Simulation summary

Within r2SCAN+D3, hexagonal InGaO3 (P63/mmc) is found to have a volume of the unit cell (10 atoms) of 114.2 Å³.
AlSbSiS (P3m1) was studied in rev-vdW-DF2, where its cell volume V (4 atoms) equals 102.3 Å³.
Ti2CAs (R-3m) was studied in SevenNet-0 (machine-learned potential) (remark: doubtful: it relaxed to a cell whose proportions differ from the given one's by over 8%), where its volume of the unit cell (hexagonal axes, Z = 3) equals 162.2 Å³ and its volume per atom equals 13.52 Å³.
Within DFT (PBE), PbZnS2 (R-3m) is found to have a cell volume V (hexagonal axes, Z = 3) of 258.6 Å³ and a volume per atom of 21.55 Å³.
Within r2SCAN meta-GGA, TaPtSi (Pnma) is found to have a cell volume of 181.3 Å³ and a number of formula units Z of 4.
Within r2SCAN meta-GGA, Li4CaF6 (P4/mmm) is found to have a volume of the conventional unit cell (Z = 1) of 107.1 Å³.
Co3Pd (Pmmm) was studied in MACE-MPA-0 (machine-learned potential), where its cell volume V equals 48.95 Å³, its number of formula units Z equals 1 and its volume per atom equals 12.24 Å³.
ordered Zn7In0.5Ga1.5O10 (P2/m) was studied in DFT (PBEsol), where its conventional cell volume (38 atoms) equals 439.7 Å³.
Within r2SCAN meta-GGA, Ti2Pt (I4/mmm) is found to have a cell volume (6 atoms) of 95.16 Å³.
Mn3Ir (P6_3/mmc) was studied in DFT-LDA, where its unit-cell volume equals 88.54 Å³ and its number of atoms in the cell equals 8.
Sc2InAlN4 (Pm) was studied in MACE-MPA-0 (machine-learned potential), where its volume of the conventional unit cell equals 109.1 Å³ and its number of formula units Z equals 1.
MgLu2O4 (Imma) was studied in DFT (PBEsol), where its conventional cell volume (Z = 4) equals 367.6 Å³.